DFT results

According to r2SCAN+rVV10, hexagonal Hf5Ge3 in P63/mcm has a magnetic moment of 0.00 μB/formula unit.
According to r²SCAN, hexagonal CaMn3Ru3P4 in P-6m2 has a magnetic moment of 9.39 μB/formula unit.
According to r2SCAN+rVV10, Tl4SeCl2 in I-42d has a magnetic moment of 0.00 μB/formula unit.
According to r²SCAN, hexagonal MgZnAl in P-62m has a magnetic moment of 0.00 μB/formula unit.